First-principles data

crystal  space group  functional  result
InCuNiCo  F-43m, #216  PET-OMat-S (machine-learned potential)  unit cell volume 215.1 Å³; number of atoms in the cell 16
WNbGeC3  P3m1, #156  HSE  unit cell volume (Z = 1) 77.08 Å³; volume per atom 12.85 Å³
Zn2BaO3  Immm, #71  HSE  unit cell volume 159.7 Å³; number of atoms in the cell 12
Al5GaP6  Cm, #8  GGA-PBE  unit cell volume 500.8 Å³; number of atoms in the cell 24